Calculated properties

formula, space group, case, theory, remark, result
tetragonal intermetallic Ti₃NbIn₂, P4/mmm, -, r2SCAN, -, 3d-projected local density of states at the Fermi level per eV per titanium atom 0.75; 4d-projected local density of states at the Fermi level per eV per niobium atom 0.58; 5s-projected local density of states at the Fermi level per eV per indium atom 0.007; 5p-projected local density of states at the Fermi level per eV per indium atom 0.14
orthorhombic SiTe, Cmc2₁, "-3% biaxial strain in the (010) plane, other dimensions held", HSE06+D3(BJ), without LO-TO splitting, highest-frequency Γ mode without LO–TO splitting 574 cm⁻¹
tetragonal ordered Ba₀.₈Sr₀.₂SnO₃, P4/mmm, holes, r2SCAN + spin-orbit coupling, -, thermopower S with 1e+18 carriers/cm³ at room temperature 681 uV/K; thermopower S with 1e+19 carriers/cm³ at room temperature 484 uV/K; thermopower S with 1e+20 carriers/cm³ at room temperature 299 uV/K; thermopower S with 1e+21 carriers/cm³ at room temperature 135 uV/K
monoclinic La₂SiO₅, C2/c, -, r2SCAN, -, electron occupation of the 2p subshell per oxygen atom 4.9; centroid of the occupied O 2p PDOS (E_VBM = 0) -1.78 eV
rhombohedral titanium gallium nitride (Ti₆GaN), R-3, -, r2SCAN, -, unsigned quadrupole coupling constant (QCC) of Ga 13.0 MHz; highest pure quadrupole resonance frequency of gallium 6.50 MHz; EFG Vzz (N) 0.51 ×10²¹ V/m²; ηQ(N) 0.00; unsigned quadrupole coupling constant (QCC) of N 0.254 MHz; highest pure quadrupole resonance frequency of nitrogen 0.190 MHz
CrVO4-type InPO₄, -, "S_O defect, site 8g at 0.24 0.47 0.25, in the growth that favours it most", r2SCAN with HSE06 band edges, -, formation energy in the +1 charge state with the Fermi level at the valence band maximum 0.35 eV; formation energy in the 0 charge state with the Fermi level at the valence band maximum 1.28 eV
tetragonal Ag₂ZnSiTe₄, I-4, temperature: 300, "derived from AMSET without the carriers' screening of phonons (r2SCAN's bands fitted to HSE06's, with spin-orbit coupling), and from the phonons' Boltzmann equation (r2SCAN)", -, "ZT_max (p-type, T = 600 K, κph scaled from 300 K) 0.9"
rhombohedral lanthanum nickel oxide (La₃Ni₄O₁₂), R-3c, (02-21) surface, r2SCAN, -, γ_surf 1.05 J m-2
amorphous Si₁₁.₇Ti₁₀.₁Nb₉.₈O₆₈.₃, -, -, r2SCAN+rVV10, a learned potential made the glass, optical dielectric constant 3.69; total static dielectric constant 13.8
MgNi15Sn4, P4/mmm, -, r2SCAN, -, "plasma frequency ωp 2.24 eV; RMS Fermi velocity 1.97 ×10⁵ m/s; ρ·λ 24.0 ×10⁻¹⁶ Ω m²; ωp,min 1.64 eV; largest principal plasma frequency 2.49 eV; product of resistivity and electron mean free path along the most favourable axis 19.6 ×10⁻¹⁶ Ω m²"
orthorhombic intermetallic NbIn₅Al, Pmm2, -, r2SCAN, -, D_calc 6.99 g/cm3; E_coh per atom 3.22 eV/atom; N(EF) 0.46 per eV per atom
cubic manganese ruthenium silicide (Mn₂RuSi), F-43m, -, r2SCAN + spin-orbit coupling, -, magneto-crystalline anisotropy energy density K_MCA 1.58 MJ/m³; magnetic anisotropy ΔE 0.25 meV per magnetic atom
Ti2WAl2, C2/m, at 10 GPa, r2SCAN, -, density of electronic states g(E) within roughly 0.2 eV on either side of the Fermi level 0.627 states/eV per atom
tetragonal strontium europium manganese oxide (SrEuMnO₄), I4mm, -, r2SCAN+U, -, volume-normalized absorption cross section of a small nanosphere in water (400–700 nm) 7.4 μm²/μm³; volume-normalized absorption cross section of a small nanosphere in water (700–1350 nm) 16 μm²/μm³
orthorhombic nickel rhodium telluride (NiRh₂Te₂), Ibam, -, r2SCAN, -, electron occupation of the 5p subshell per tellurium atom 4.0; centre of gravity of the occupied Te 5p states with respect to the Fermi energy -4.94 eV
hexagonal niobium chromium aluminum carbide (NbCrAlC), P6₃mc, -, r2SCAN, -, EFG Vzz (C) 0.42 ×10²¹ V/m²; ηQ(C) 0.21
orthorhombic CdCr₂SeS₃, Imm2, -, HSE06, -, computed band gap 1.74 eV
orthorhombic intermetallic Hf₄FeCu₃, Pmmm, -, r2SCAN, -, density of states at the Fermi energy including spin-orbit interaction 0.79 per eV per atom; spin-orbit-corrected cohesive energy E_coh 5.17 eV/atom
tetragonal ordered Mg₀.₂₅Hg₀.₂₅Zn₀.₅Se, I-42m, self-trapped electron, r2SCAN+rVV10, no self-trapped carrier was found, stabilisation energy of the self-trapped state 0.00 eV
trigonal Ge₃SeTe₂, P3m1, +1.2% biaxial strain in the (0001) plane, PET-OMat-S (machine-learned potential), -, atomic volume 27.0 Å³ per atom
orthorhombic potassium nickel arsenide (K₂NiAs₂), Cmcm, -, r2SCAN+rVV10, -, "rms displacement of As along the a axis at 298 K 0.120 Å; As rms displacement from equilibrium along b, ⟨u_b²⟩^(1/2), at 298 K 0.142 Å; root mean square atomic displacement (As, ∥ c, 298 K) 0.118 Å"
orthorhombic GaSbTe, Pnma, temperature: 300, "derived from AMSET without the carriers' screening of phonons (r2SCAN's bands fitted to HSE06's, with spin-orbit coupling), and from the phonons' Boltzmann equation (r2SCAN)", -, n-type zT_max at 600 K with κ_lat extrapolated from 300 K 0.53
triclinic lanthanum magnesium titanium oxide (La₃MgTi₄O₁₂), P1, -, r2SCAN+U, -, elastic shear modulus 74.2 GPa; Young's modulus 194 GPa; Poisson's ratio (μ) 0.31; D_calc 5.68 g/cm3; K 167 GPa; Ranganathan–Ostoja-Starzewski anisotropy index 0.22
monoclinic scandium niobium tin nitride (Sc₄Nb₂Sn₃N₃), C2/c, -, r2SCAN, -, DOS at the Fermi level 0.37 per eV per atom